Simulation summary

Compound & Symmetry & Theory & Result \\
\hline
Mg3Au2Zn7 & R-3m & r²SCAN & perceptual lightness L* 90; color coordinate a* -1; CIELAB b* (+ yellow, − blue) 0.00; CIE 1976 a,b chroma 1 \\
InTi$_5$Se$_2$S$_6$ & No. 12 & r²SCAN & E$_F$-referenced center of mass of the occupied Se 4p partial DOS -3.42 eV; sulfur 3p occupation number per atom 4.6; E$_F$-referenced center of mass of the occupied S 3p partial DOS -4.26 eV \\